DFT results

Q: What does rev-vdW-DF2 give for InCd in Pm-3m?
A: The unit cell volume (2 atoms) is 50.25 Å³.

Task: estimate the PET-OMAD-S (machine-learned potential) result for Mg3N2 in P63/mmc.
Answer: cell volume V (Z = 2) 126.0 Å³

Q: What does SCAN+rVV10 give for Hf2SiGeO8 in I-4m2?
A: The unit-cell volume is 263.4 Å³ and the number of atoms in the cell is 24.

Q: What does rev-vdW-DF2 give for Cr2PbGeO6 in P4mm?
A: The cell volume is 124.9 Å³, the number of formula units Z is 1 and the volume per atom is 12.49 Å³.

Task: estimate the PET-OMat-S (machine-learned potential) result for MgNi2Zn3Si2 in P3m1.
Answer: unit cell volume 112.7 Å³ and number of atoms in the cell 8

Q: What does r²SCAN+rVV10 give for Bi3Ba6O in Cmc21?
A: The conventional cell volume (Z = 4) is 1815 Å³.

Task: estimate the r²SCAN+rVV10 result for Ag2TeS3 in Cc.
Answer: cell volume 541.9 Å³ and number of formula units Z 4

Task: estimate the rev-vdW-DF2 result for GeAs2Te4 in C2/m.
Answer: unit cell volume (14 atoms) 389.0 Å³

Q: What does r²SCAN give for AlLaSi in I41md?
A: The cell volume V is 275.4 Å³ and the number of formula units Z is 4.

Q: What does SevenNet-0 (machine-learned potential) give for HfAg4Se2S2 in P-421m?
A: The cell volume V (18 atoms) is 461.2 Å³ and the volume per atom is 25.62 Å³.

Task: estimate the HSE06 result for ZrMo2O8 in C2/c.
Answer: cell volume 576.4 Å³ and number of formula units Z 4

Task: estimate the PBEsol result for NiCoHfSi2 in Cmme.
Answer: unit-cell volume 261.6 Å³ and number of formula units Z 4

Task: estimate the GFN1-xTB (tight binding) result for SiC in Pnnm.
Answer: cell volume 92.84 Å³ and number of atoms in the cell 8

Q: What does r²SCAN give for LaSr2Si in P21/c?
A: The unit cell volume (80 atoms) is 3176 Å³.

Task: estimate the HSE06+D3 result for Cd2SeBr2 in P3m1.
Answer: volume of the conventional unit cell (5 atoms) 139.6 Å³

Q: What does PBE+D3 give for Na2CdGe2S6 in Cc?
A: The cell volume is 1036 Å³ and the number of formula units Z is 4.